DFT results

r2SCAN+rVV10 predicts that BaSb2F12 (P-1, no. 2) has a bulk over shear modulus of 1.60, a longitudinal sound speed of 3.23 km/s, a transverse sound speed of 1.89 km/s, a mean sound speed of 2.09 km/s, a Debye temperature of 259 K and a minimum lattice thermal conductivity of 0.68 W/(m K).
DFT-LDA gives a (001)-oriented slab of BiMnSe2Br (t ≈ 13 Å, outermost Bi atoms replaced with As) a density of states within about 0.2 eV of the Fermi level of 0.264 states/eV per atom, a spin polarisation near the Fermi level of 69.61 % and a largest spin moment on one atom of 4.108 μB.